With DFT-r2SCAN, we obtain for ZnBaAsF (space group P4/nmm, no. 129) a magnetic moment per formula unit of 0.00 μB.
Calculations on Sn$_6$Pt$_5$Hf$_4$ (space group I$\bar{4}$, no. 82) with DFT-PBE yield a magnetic moment per formula unit of 0.00 μB.
With DFT-PBEsol, we obtain for NaCl-type SmO (remark: another spin order may be lower) a magnetic moment per formula unit of 5.82 μB.
Calculations on AlGe5Bi2 (space group P1) with r2SCAN+rVV10 yield a magnetic moment per formula unit of 0.00 μB.
With r2SCAN+U, we obtain for Ni$_2$MgO$_4$ (space group P4$_1$22, no. 91) a magnetic moment per formula unit of 2.00 μB.
Calculations on ZrOF$_2$ (zirconyl fluoride) (space group C2/m, no. 12) with DFT-PBE yield a magnetic moment per formula unit of 0.00 μB.
Calculations on InZnBa (space group P6$_3$/mmc, no. 194) with DFT-r2SCAN yield a magnetic moment per formula unit of 0.59 μB.
Calculations on InRu$_3$Co (space group Cm, no. 8) with DFT-r2SCAN yield a magnetic moment per formula unit of 0.00 μB.